{"compound": "Ag4S4Ti", "space_group": "#121", "method": "DFT (r2SCAN)", "volume of the conventional unit cell [Å³]": 391.5, "number of formula units Z": 2}
{"compound": "ThSi2-type Si2Y", "space_group": "#141", "method": "PBEsol+U", "volume of the conventional unit cell (12 atoms) [Å³]": 224.8}
{"compound": "Mo2NbNi2Ti7", "space_group": "#107", "method": "r2SCAN+rVV10", "unit cell volume (Z = 2) [Å³]": 366.8}
{"compound": "B2LaRhRu2", "space_group": "#66", "method": "DFT (r2SCAN)", "unit cell volume [Å³]": 325.0, "number of formula units Z": 4}
{"compound": "YFCl2", "space_group": "C2/c", "method": "rev-vdW-DF2", "volume of the conventional unit cell [Å³]": 324.0, "number of atoms in the cell": 16, "volume per atom [Å³]": 20.25}
{"compound": "SiS2", "space_group": "Pna21", "method": "PET-OMat-S+D3(BJ) (machine-learned potential)", "unit cell volume (Z = 4) [Å³]": 253.0, "volume per atom [Å³]": 21.09}
{"compound": "K3BiOs2O9", "space_group": "P-3m1", "method": "DFT (r2SCAN)", "cell volume (Z = 1) [Å³]": 203.4}
{"compound": "Ba2S8Zr3", "space_group": "#12", "method": "r2SCAN+rVV10", "volume of the conventional unit cell [Å³]": 711.4, "number of atoms in the cell": 26}